Computed values

Crystal & Space group & System & Functional & Remark & Result \\
\hline
La2MgIr4Si3 & P-4m2 & - & r2SCAN & - & L* 74; a* value -2; CIE b* -1; chroma in the CIE L*a*b* colour space 2 \\
C23H15NO & No. 2 & - & r2SCAN+rVV10 & - & DOS effective mass md* of the conduction band 3.7 m₀; Nc at 300 K 1.8e+20 cm^-3; energy separation to the next conduction band 0.28 eV; hole effective mass mp* 11 m₀; density of states effective mass of holes 8.4 m₀; effective valence band density of states (300 K) 6.1e+20 cm^-3 \\
Ge2 Sb2 Se5 & No. 164 & - & r2SCAN with spin–orbit coupling & The undoped crystal's own electrons and holes change the coefficient by 10 μV/K or more up to 10¹⁸ per cm³ at 600 K and up to 10¹⁹ at 900 K, and the second set's often at heavier doping and lower temperature too. Those values hang on the gap, and on giving electrons and holes the same relaxation time. r2SCAN usually makes a gap too narrow. HSE06 gives these bands a gap of 0.38 eV & undoped Seebeck coefficient at 900 K in the density-of-states scattering model -27 μV/K \\
cadmium platinum oxide (Cd2Pt3O8) & No. 166 & - & r2SCAN shifted to the HSE06 gap & - & n⊥c (λ = 589 nm) 2.50; nc(589 nm) 2.32 \\
As4 Cd2 Si1 & No. 62 & - & r2SCAN & - & ρ_calc 5.41 g/cm³; energy above the convex hull of competing phases 6 meV atom⁻¹; cohesive energy per atom 2.79 eV/atom \\
C1 In2 N1 Zr4 & No. 164 & - & r2SCAN & - & closest Zr–N contact distance 2.28 Å; closest Zr–C contact distance 2.30 Å; closest Zr–In contact distance 3.13 Å \\
bismuth indium selenide (Bi2In2Se5) & No. 164 & holes & r2SCAN with spin–orbit coupling & The undoped crystal's own electrons and holes change the coefficient by 10 μV/K or more up to 10²⁰ per cm³ at 300 K, up to 10²¹ at 600 K and up to 10²¹ at 900 K, and the second set's often at heavier doping and lower temperature too. Those values, of which some even have their sign reversed, hang on the overlap, and on giving electrons and holes the same relaxation time. r2SCAN can close a real gap. HSE06 gives these bands no gap & Seebeck coefficient α for a doping density of 1e+19/cm³ at 600 K 4 μV/K; Seebeck coefficient α for a doping density of 1e+20/cm³ at 600 K 8 μV/K; Seebeck coefficient α for a doping density of 1e+21/cm³ at 600 K 27 μV/K \\
intermetallic ZrV6Sn4 & No. 166 & - & r2SCAN & - & average net Bader charge per Zr atom 1.39 e; average net Bader charge per V atom 0.52 e; average net Bader charge per Sn atom -1.13 e \\